compound  space group  system  functional  remark  result  measured
trigonal H2NiO2  P-3m1  two-dimensional crystal, 2 layers  LDA  -  hole mass (harmonic mean over directions) 1.141 m_e; largest spin moment on one atom 1.577 μB  -
wurtzite ZnO  P63mc  -0.75% biaxial strain in the (0001) plane  GLLB-SC  -  hole mass (harmonic mean over directions) 0.678 m_e  unstrained ZnO (wurtzite, P63mc): hole mass = 0.59 m_e (single value)
LiBGeO4  I-4  +1.6% biaxial strain in the (001) plane, other dimensions held  r²SCAN+rVV10  doubtful  hole mass (harmonic mean over directions) 4.502 m_e  -
α-PbO2-type titanium dioxide  -  at 6 GPa  PBE  -  hole mass (harmonic mean over directions) 1.146 m_e  TiO2 (anatase, I41/amd) at ambient pressure: hole mass = 0.8 m_e (298 K)
Li2ZrN2  P-3m1  +1.6% biaxial strain in the (0001) plane  PBE  -  hole mass (harmonic mean over directions) 0.497 m_e  -